Calculated properties

compound & space group & theory & cell volume V [Å³] & number of formula units Z \\
\hline
TaIrSn & F-43m & r2SCAN meta-GGA & 237.6 & 4 \\